First-principles data

(H₅O₂)₂(SO₄) (#114) / r2SCAN+rVV10 / VB1–VB2 splitting 0.00 eV
K₃La₂YSe₆ (#12) / r2SCAN+rVV10 / VB1–VB2 splitting 0.00 eV
Cs2KScSb2 (Ibam) / r2SCAN+rVV10 / VB1–VB2 splitting 0.38 eV
Sr₂(Se₂O₅)(SeO₃) (#2) / DFT (r2SCAN) / VB1–VB2 splitting 0.01 eV
ordered Mg₀.₅Cd₀.₅Te (#38) / r2SCAN+rVV10 / VB1–VB2 splitting 0.02 eV
K₂LiPaO₄ (#10) / DFT (r2SCAN) / VB1–VB2 splitting 0.71 eV
BaLaAgS₃ (#63) / r2SCAN+rVV10 / VB1–VB2 splitting 0.00 eV
CsAgHfCl6 (P-31c) / r2SCAN+rVV10 / VB1–VB2 splitting 0.00 eV
MgC2O4 (P21/c) / DFT (r2SCAN) / VB1–VB2 splitting 0.73 eV
C11H12F3NO2 (P21) / r2SCAN+rVV10 / VB1–VB2 splitting 0.00 eV
C12H20ClN5 (P-1) / r2SCAN+rVV10 / VB1–VB2 splitting 0.00 eV
BaCu₂GeSe₄ (#152) / r2SCAN+rVV10 / VB1–VB2 splitting 0.00 eV
Tl₃Tm₂ScS₆ (#12) / DFT (r2SCAN) / VB1–VB2 splitting 0.92 eV
C₂H₅CuINS (#159) / r2SCAN+rVV10 / VB1–VB2 splitting 0.00 eV
NaPb₂InCl₆ (#146) / r2SCAN+rVV10 / VB1–VB2 splitting 0.93 eV
C₂₀H₁₂N₂O₄Pb (#2) / r2SCAN+rVV10 / VB1–VB2 splitting 0.02 eV
Cs₂UF₈ (#44) / DFT (r2SCAN) / VB1–VB2 splitting 0.00 eV
W2MoSe2S4 (P3m1) / r2SCAN+rVV10 / VB1–VB2 splitting 0.17 eV
C3H18N3Na3O9S3 (R-3) / r2SCAN+rVV10 / VB1–VB2 splitting 0.00 eV
GaPTeSe3 (P1) / r2SCAN+rVV10 / VB1–VB2 splitting 0.67 eV
Ca₃GaSb₃ (#64) / r2SCAN+rVV10 / VB1–VB2 splitting 0.00 eV
C₁₃H₁₅Cl₄NO₄ (#4) / r2SCAN+rVV10 / VB1–VB2 splitting 0.00 eV
BaSm₂Te₄ (#62) / r2SCAN+rVV10 / VB1–VB2 splitting 0.12 eV
Ca₃Zn(SeO₃)₄ (#88) / DFT (r2SCAN) / VB1–VB2 splitting 0.00 eV
Na₈GeO₆ (#185) / DFT (r2SCAN) / VB1–VB2 splitting 0.00 eV
CsAuH₄ (#15) / DFT (r2SCAN) / VB1–VB2 splitting 0.17 eV
Ti₄OTe₉I₄ (#15) / r2SCAN+rVV10 / VB1–VB2 splitting 0.00 eV
RbSbCl₆ (#15) / r2SCAN+rVV10 / VB1–VB2 splitting 0.00 eV
Tl₃La₂HoTe₆ (#12) / r2SCAN+rVV10 / VB1–VB2 splitting 0.85 eV
B5H9 (I4mm) / r2SCAN+rVV10 / VB1–VB2 splitting 0.00 eV
SrSbO2Cl (Cmcm) / DFT (r2SCAN) / VB1–VB2 splitting 1.09 eV
K₃PaSe₄ (#65) / r2SCAN+rVV10 / VB1–VB2 splitting 0.25 eV